Sr0.5Pb0.5TiO3/NaNbO3 heterojunction, pseudomorphic on KTa0.5Nb0.5O3(001)
functional: a dielectric-dependent hybrid + SOC
remark: this method failed a lab check: barrier for electrons
CBM of the second layer relative to the first layer: -0.349 eV